{"compound": "Ba2Pt", "space_group": "Fm-3m, no. 225", "method": "r²SCAN", "reflectance (450 nm) [%]": 19, "reflectance (550 nm) [%]": 28, "reflectance (633 nm) [%]": 60, "reflectance (650 nm) [%]": 61}
{"compound": "Ni3ZrS3", "space_group": "R-3, no. 148", "method": "r²SCAN", "elastic constant (C15) [GPa]": 14.2}
{"compound": "BaSiN2", "space_group": "Cmce", "system": "Fe on Si's site, in the growth that favours it most", "method": "r²SCAN with HSE06 band edges", "formation energy with Fermi level at valence band top (charge 0) [eV]": 1.48, "formation energy with Fermi level at valence band top (charge -1) [eV]": 3.01, "formation energy with Fermi level at valence band top (charge -2) [eV]": 5.99, "formation energy with Fermi level at valence band top (charge -3) [eV]": 10.14}
{"compound": "Sr2Ag2Ge", "space_group": "C2/c, no. 15", "method": "r²SCAN", "permittivity at 633 nm (ε1)": -3.6, "permittivity at 633 nm (ε2)": 18}
{"compound": "NaAsP2O8", "space_group": "C2/m, no. 12", "method": "HSE", "computed band gap [eV]": 4.56}
{"compound": "ScZr3Zn8", "space_group": "P3m1", "method": "r²SCAN", "states at the Fermi level [per eV per atom]": 0.53}
{"compound": "InVSbF6", "space_group": "P3", "method": "r²SCAN+U+rVV10 shifted to the HSE06 gap", "refractive index at 589 nm (across c)": 1.89, "refractive index at 589 nm (along c)": 1.80}
{"compound": "SiSeS", "space_group": "Pbcm, no. 57", "system": "ordered, space group Pbcm, 67% unlike pairs", "method": "LDA", "remark": "doubtful: it includes the strain energy of another functional's geometry", "formation energy [eV/atom]": -0.52}
{"compound": "La2CuFeO6", "space_group": "R-3, no. 148", "method": "r²SCAN+U", "magnetic moment [μB/atom]": 0.30}
{"compound": "In3AlSb4", "space_group": "P-43m", "system": "Sb vacancy, in the growth that favours it most", "method": "r²SCAN+rVV10 with HSE06 band edges", "remark": "further charges may be stable", "formation energy with Fermi level at valence band top (charge -3) [eV]": 4.77}
{"compound": "BaSr2Ag6", "space_group": "P6/mmm, no. 191", "method": "r²SCAN", "formation energy [eV/atom]": -0.27}
{"compound": "Ti5VIr4", "space_group": "Pmma, no. 51", "method": "r²SCAN", "states at Fermi level with spin-orbit coupling [per eV per atom]": 0.80, "cohesive energy with spin-orbit coupling [eV/atom]": 6.11}